First-principles data

monoclinic Se2 Te1 in #5 (uniaxially strained by +1.6% along [010], zero transverse strain) was studied in optPBE-vdW (remark: doubtful: it relaxed to a cell whose proportions differ from the given one's by over 8%; without LO-TO splitting), where its highest zone-center phonon equals 173 cm-1.
tetragonal F5 In4 Li1 in #87 was studied in DFT-r2SCAN (remark: without LO-TO splitting), where its highest zone-center phonon equals 367 cm-1.